First-principles data

amorphous Co0.58Zr0.08Si0.18B0.16 alloy / DFT-r2SCAN (remark: a learned potential made the glass; this method failed its lab check) / κ_L(300 K) 0.75 W/m-K